InSbSTe2 (space group Imm2) by DFT (r2SCAN) (remark: doubtful: it relaxed to a cell whose proportions differ from the given one's by over 8%) -> cell volume 594.6 Å³, number of atoms in the cell 20
Ce5ThS6 (space group C2/m) by DFT (r2SCAN) -> conventional cell volume 579.6 Å³, number of atoms in the cell 24
ScIn3Ga2N6 (space group Cm) by DFT (PBEsol) -> unit-cell volume 332.2 Å³, number of formula units Z 2
Cd(OH)2 (space group P2_1) by rev-vdW-DF2 -> unit cell volume (Z = 2) 96.10 Å³
Cu3TcCl8 (space group C2) by DFT (r2SCAN) -> cell volume (Z = 2) 519.1 Å³, volume per atom 21.63 Å³
Mg5Pd6Bi (space group Cmmm) by DFT (r2SCAN) -> volume of the unit cell 398.6 Å³, number of atoms in the cell 24, volume per atom 16.61 Å³
BeAu2GeO4 (space group I-4) by DFT (PBEsol) -> unit cell volume (16 atoms) 189.8 Å³
La2FeTe4 (space group P-1) by r2SCAN+rVV10 -> unit cell volume 462.8 Å³, number of atoms in the cell 14
Na4Li2GeSbS2 (space group I4/mmm) by vdW-DF3-opt2 -> conventional cell volume (Z = 2) 412.4 Å³
TaAu2 (space group Immm) by vdW-DF3-opt1 -> conventional cell volume (Z = 2) 102.0 Å³, volume per atom 17.00 Å³
HfFe3 (space group R-3m) by r2SCAN+rVV10 -> unit-cell volume (hexagonal axes, 36 atoms) 499.3 Å³
CsKClI (space group R3m) by DFT-LDA -> cell volume (hexagonal axes) 460.7 Å³, number of formula units Z 3, volume per atom 38.39 Å³